DFT results

| crystal | symmetry | theory | result |
|---|---|---|---|
| K₄(H₆TeO₆)(P₄O₁₂)·2H₂O | C2/c | r²SCAN | electrons per atom (filled shells, Te 5s) 0.8; band centre from the valence band top (filled shells, Te 5s) -10.02 eV; electrons per atom (filled shells, Te 5p) 1.4; band centre from the valence band top (filled shells, Te 5p) -5.70 eV; electrons per atom (filled shells, O 2p) 5.0; band centre from the valence band top (filled shells, O 2p) -2.54 eV |
| C20H22Br2N2O2 | P-1 | r2SCAN+rVV10 | electrons per atom (filled shells, N 2p) 2.9; band centre from the valence band top (filled shells, N 2p) -6.49 eV; electrons per atom (filled shells, Br 4p) 5.7; band centre from the valence band top (filled shells, Br 4p) -0.22 eV |